First-principles data

With r²SCAN, we obtain for K5ZnP2 (potassium zinc phosphide) (space group R-3m) a cell volume (hexagonal axes) of 755.3 Å³, a number of formula units Z of 3 and a volume per atom of 31.47 Å³.
With MS1, we obtain for Ti6Al2O (space group Fm-3m) a cell volume (36 atoms) of 545.8 Å³ and a volume per atom of 15.16 Å³.
With PBE+U, we obtain for intermetallic Eu2Sm9Fe4In9 (space group Cmmm) a cell volume of 1242 Å³ and a number of atoms in the cell of 48.
Calculations on RbCa4AsO3 (space group P-6m2) with r²SCAN yield a cell volume of 220.1 Å³ and a number of atoms in the cell of 9.
Calculations on Mg2Ga2Te5 (magnesium gallium telluride) (space group P-3m1) with HSE06+D3 yield a cell volume of 253.1 Å³, a number of formula units Z of 1 and a volume per atom of 28.12 Å³.
Calculations on Zn(OH)Cl (space group Pbca) with r²SCAN+rVV10 yield a cell volume of 425.9 Å³ and a number of formula units Z of 8.
With PET-OMat-S (machine-learned potential), we obtain for RuNiGeSi (space group P21) a cell volume of 104.0 Å³, a number of atoms in the cell of 8 and a volume per atom of 12.99 Å³.
With r²SCAN0, we obtain for shandite Co3Sn2S2 a cell volume (hexagonal axes) of 347.3 Å³ and a number of formula units Z of 3.
Calculations on Ba6PtSb2 (barium platinum antimonide) (space group P-62m) with r²SCAN+rVV10 yield a cell volume of 350.6 Å³ and a number of atoms in the cell of 9.
Calculations on InP (indium phosphide) (space group Cmc21) with r²SCAN+D3(BJ) yield a cell volume (Z = 4) of 203.3 Å³.
With GGA-PBE, we obtain for Ca2TiNbO6 (calcium titanium niobium oxide) (space group P4/mmm) a cell volume (10 atoms) of 124.3 Å³.
With r²SCAN, we obtain for WCo (space group Pmma) a cell volume (4 atoms) of 51.25 Å³.